First-principles data

Co2 Ni1 Pt1 Ru4 (Amm2) was studied in r2SCAN meta-GGA, where its unit cell volume equals 205.6 Å³ and its number of atoms in the cell equals 16.

Within MACE-MPA-0 (machine-learned potential), calcium ruthenium trioxide (P6₃22) is found to have a cell volume (10 atoms) of 135.0 Å³.

La7Ti8RuSb8O48 (C2) was studied in DFT (PBEsol), where its volume of the unit cell equals 1856 Å³, its number of atoms in the cell equals 144 and its volume per atom equals 12.89 Å³.

B2 Mn3 Si1 Ta3 (P6̄2m) was studied in r2SCAN meta-GGA, where its volume of the unit cell equals 105.5 Å³, its number of atoms in the cell equals 9 and its volume per atom equals 11.72 Å³.

Within r²SCAN+rVV10, Tl2PbSiO4 (Pmn21) is found to have a unit cell volume of 296.2 Å³ and a number of formula units Z of 2.

Be1 Mg1 Sb4 Si2 (I4̄) was studied in HSE06 hybrid DFT, where its volume of the conventional unit cell (Z = 2) equals 434.7 Å³ and its volume per atom equals 27.17 Å³.

Au1 H2 K1 Se2 (C2) was studied in r²SCAN+rVV10, where its unit cell volume equals 280.4 Å³ and its number of formula units Z equals 2.

Ac1 O3 Sc1 (Imma) was studied in r2SCAN meta-GGA, where its cell volume V (20 atoms) equals 277.4 Å³.

Au2 Cu7 (P3̄1m) was studied in DFT-LDA, where its unit cell volume equals 111.6 Å³ and its number of atoms in the cell equals 9.

Ge2 Pd1 Ta1 (P4/nmm) was studied in DFT (PBEsol), where its volume of the conventional unit cell equals 126.0 Å³, its number of formula units Z equals 2 and its volume per atom equals 15.75 Å³.

Within SevenNet-0 (machine-learned potential), Ba5 In2 Zn1 (Pbam) is found to have a cell volume of 677.8 Å³ and a number of atoms in the cell of 16.

Within DFT (PBEsol), Ga2 Li2 S3 Se1 (Cm) is found to have a volume of the conventional unit cell of 330.0 Å³ and a number of formula units Z of 2.

Hg2 Mg3 S1 Se4 (Cm) was studied in r2SCAN meta-GGA, where its cell volume (20 atoms) equals 536.5 Å³.

Within r²SCAN+rVV10, selane (Pbcm) is found to have a cell volume V of 388.3 Å³ and a number of atoms in the cell of 24.

Au3 Rb1 Se2 (P3̄m1) was studied in HSEsol, where its cell volume (6 atoms) equals 175.3 Å³ and its volume per atom equals 29.22 Å³.

Ga4 N5 Sc1 (Cmc2₁) was studied in r2SCAN meta-GGA, where its volume of the conventional unit cell equals 478.4 Å³, its number of formula units Z equals 4 and its volume per atom equals 11.96 Å³.